formula & symmetry & functional & result \\
\hline
BaAgBiTe$_3$ & P2$_1$/m & r2SCAN & unit cell volume 420.9 Å³; number of atoms in the cell 12 \\
Fe$_{10}$CoPd & C2/m & EAM (force field) & unit cell volume 284.7 Å³; number of atoms in the cell 24; volume per atom 11.86 Å³ \\
W$_3$BC & Cmcm & r2SCAN & cell volume V (Z = 4) 232.8 Å³ \\
CoNiAu$_2$Sn$_4$ & C2/m & SevenNet-l3i5 (machine-learned potential) & volume of the unit cell (16 atoms) 322.3 Å³ \\
Pd$_6$In$_3$Hf$_2$Ga & Cmmm & MS0 & unit cell volume 406.8 Å³; number of atoms in the cell 24; volume per atom 16.95 Å³ \\
WMo$_4$As$_2$Se$_8$ & Imm2 & r2SCAN & cell volume V 1436 Å³; number of formula units Z 4 \\
Zr$_8$FeNiCo$_2$ & P422 & TM & unit-cell volume (12 atoms) 217.6 Å³ \\
C5H10O3Se2 & P1 & r²SCAN+D4 & unit cell volume 208.2 Å³; number of formula units Z 1; volume per atom 10.41 Å³ \\
Cd$_6$SiGeO$_2$ & Imm2 & PBE & volume of the conventional unit cell (20 atoms) 394.4 Å³ \\
Mo$_3$WO$_{12}$ & Im-3m & r2SCAN & volume of the unit cell 436.0 Å³; number of formula units Z 2; volume per atom 13.62 Å³ \\
TaW$_3$N$_4$ & C2 & r2SCAN & conventional cell volume (Z = 2) 165.3 Å³ \\
Yb$_5$Si$_3$ & P6$_3$/mcm & PET-OMat-S (machine-learned potential) & conventional cell volume 369.0 Å³; number of formula units Z 2 \\
ZrW$_2$Si$_2$ & P4/mbm & BEEF-vdW & cell volume V 158.6 Å³; number of atoms in the cell 10 \\
FeCo$_2$ & P-6m2 & PBEsol & cell volume V 62.09 Å³; number of atoms in the cell 6 \\
LuPO$_4$ & I4$_1$/a & r²SCAN+rVV10 & unit-cell volume 247.2 Å³; number of formula units Z 4 \\
Ga4Ta3NbO16 & C2 & r2SCAN & unit-cell volume 511.7 Å³; number of formula units Z 2 \\